{"formula": "SnSi3O8", "sg": "Cmmm", "xc": "PET-MAD-S 1.6 (machine-learned potential)", "cell volume [Å³]": 211.4, "number of formula units Z": 2}